Q: What does PBE give for Na2CdGeO4 (Pmm2)?
A: The unit cell volume is 98.15 Å³, the number of formula units Z is 1 and the volume per atom is 12.27 Å³.

Task: estimate the PET-OMat-S (machine-learned potential) result for IrSn4 (Ccce).
Answer: unit cell volume 474.6 Å³, number of formula units Z 4 and volume per atom 23.73 Å³

Q: What does r2SCAN+rVV10 give for GeBi$_{2}$S$_{2}$Te$_{2}$ (R3m, rhombohedral)?
A: The unit cell volume (hexagonal axes, 21 atoms) is 596.4 Å³ and the volume per atom is 28.40 Å³.

Task: estimate the r2SCAN+rVV10 result for NaSbI$_{4}$ (P2/c, monoclinic).
Answer: unit cell volume (12 atoms) 468.8 Å³

Q: What does r²SCAN give for TiMo3N2 (Imm2)?
A: The unit cell volume is 143.1 Å³ and the number of atoms in the cell is 12.

Q: What does r²SCAN give for Nd3Te2 (Pnma)?
A: The unit cell volume (20 atoms) is 637.0 Å³ and the volume per atom is 31.85 Å³.

Task: estimate the r²SCAN result for Mn$_{4}$PSb$_{2}$As (Pm, monoclinic) (remark: doubtful: it relaxed to a cell whose proportions differ from the given one's by over 8%).
Answer: unit cell volume 153.3 Å³, number of formula units Z 1 and volume per atom 19.17 Å³

Q: What does r2SCAN+U give for Mg₂CrRuO₆ (#146)?
A: The unit cell volume (hexagonal axes, 30 atoms) is 305.1 Å³.